Computed values

RbGdS2 in R-3m, rhombohedral / r²SCAN / magnetic moment 1.75 μB per atom
InCo2Sc in Pmma, orthorhombic / r²SCAN / magnetic moment 0.00 μB per atom